{"formula": "W2TeSe3", "sg": "Pm", "xc": "hybrid DFT (HSE06)", "theoretical monolayer bandgap Eg [eV]": 0.31}
{"formula": "orthorhombic LaI₂Br", "sg": "Cmcm", "xc": "hybrid DFT (HSE06)", "theoretical monolayer bandgap Eg [eV]": 3.56}